Computed values

compound	symmetry	method	average energy of the polar longitudinal-optic modes [meV]
GaZrSbO6	P42nm, No. 102	DFT (r2SCAN)	76
potassium triselenide	Cmc21, No. 36	r2SCAN+rVV10 and r2SCAN	19
BeSnAsP	I212121, No. 24	DFT (r2SCAN)	36
Sr4CaAu2O8	I4/mmm, No. 139	DFT (r2SCAN)	40
Ba2GaSbO6	Fm-3m, No. 225	DFT (r2SCAN)	64
Ag3TaS4	P-43m	r2SCAN+rVV10 and r2SCAN	39
MgBeSi2As4	I-4	DFT (r2SCAN)	49
Ba2AuScO6	Fm-3m	DFT (r2SCAN)	61
Nb2FePdSn2	I-42d, No. 122	DFT (r2SCAN)	33
SnP2Se3S3	R3, No. 146	r2SCAN+rVV10 and r2SCAN	25
Ba2TiOF6	Cc, No. 9	DFT (r2SCAN)	48